Calculated properties

compound & symmetry & method & remark & result \\
\hline
Hg2Sb2O7 & Fd-3m & DFT (PBEsol) & - & total magnetic moment 0.00 μB per formula unit \\
Ga$_{3}$AlO$_{6}$ & R-3 & hybrid DFT (HSE06) & - & total magnetic moment 0.00 μB per formula unit \\
cesium hexafluoroosmate(V) (CsOsF$_{6}$) & R-3m & r²SCAN+D3(BJ) & other calculations of this phase find no net moment & total spin moment 3.00 μB/formula unit \\
CuNb$_{3}$Se$_{6}$ & P-62m & r²SCAN+rVV10 & the magnetic order is undecided & magnetic moment 0.57 μB/formula unit \\
Zn$_{4}$SeS$_{3}$ & R3m & hybrid DFT (HSE06) & - & magnetic moment 0.00 μB/formula unit \\
K$_{2}$Fe$_{6}$O$_{11}$ & P1 & DFT (r2SCAN) & - & total spin moment 0.65 μB per formula unit \\
L12 Fe$_{3}$Pt & - & DFT (PBE) & - & magnetic moment 7.99 μB per formula unit \\
Mg$_{2}$ZnP$_{2}$ & Pbcn & DFT (r2SCAN) & - & total spin moment per formula unit 0.00 μB \\
CaCoNiGe2 & I-4m2 & hybrid DFT (HSE06) & other calculations of this phase find no net moment & net magnetic moment 1.49 μB per formula unit \\
La2AlI3 & P21/c & DFT (r2SCAN) & the magnetic order is undecided & net moment 0.21 μB/formula unit \\
Li$_{2}$CrF$_{6}$ & P4$_{2}$/mnm & PBE+U & - & net moment 2.00 μB/formula unit \\
zinc-blende gallium bismuthide & - & r²SCAN+rVV10 & - & net moment per formula unit 0.00 μB \\
Mn$_{2}$Fe$_{3}$Sn$_{3}$ & Pmmm & DFT (r2SCAN) & another spin order may be lower & net moment 14.90 μB/formula unit \\
RbZnIn$_{2}$P$_{3}$ & Ama2 & DFT (r2SCAN) & - & magnetic moment 0.00 μB/formula unit \\
Ac$_{3}$GeBr$_{3}$ & Pm-3m & r²SCAN+rVV10 & - & total spin moment 0.00 μB/formula unit \\
CuSiO$_{2}$F$_{2}$ & P2$_{1}$/m & r²SCAN+rVV10 & the magnetic order is undecided & net magnetic moment 1.00 μB/formula unit \\
CaPtW$_{3}$O$_{12}$ & R-3 & DFT (r2SCAN) & - & total spin moment 0.00 μB per formula unit \\
L12 YPd$_{3}$ & Pm-3m & DFT (PBEsol) & - & magnetic moment 0.00 μB/formula unit \\
Zr2TiCo6Sn3 & Immm & vdW-DF-cx & another spin order may be lower & net magnetic moment 6.13 μB/formula unit \\
CaMgRu$_{2}$O$_{6}$ & P312 & LDA+SOC & not the ground state & net magnetic moment 0.03 μB per formula unit \\
La$_{5}$Mo$_{2}$O$_{12}$ & C2/m & r²SCAN+rVV10 & the magnetic order is undecided & total magnetization per formula unit 1.00 Bohr magnetons \\
Ti$_{2}$W & I4/mmm & DFT (r2SCAN) & - & net moment 1.06 μB/formula unit \\
Pb3SF4 & R-3m & DFT (PBE) & - & net magnetic moment 0.00 μB per formula unit \\
cadmium hydroxide (Cd(OH)$_{2}$) & Pmn2$_{1}$ & r²SCAN+D4 & - & magnetic moment per formula unit 0.00 μB \\